hexagonal Cs1 Hg4 Sr1 in P6/mmm | r²SCAN | spread of SC gap Δ(k) over the FS, r2SCAN: 103 % | coherence length ξ of the defect-free superconductor calculated with the r2SCAN functional: 580 nm | clean-limit London penetration depth (r2SCAN): 79 nm | r2SCAN product λ⟨ω²⟩ of EPC constant and mean square phonon frequency: 18 meV² | logarithmic average phonon frequency ω_log in r2SCAN: 4.1 meV | defect-free depairing current density jdp: 2.77 MA/cm²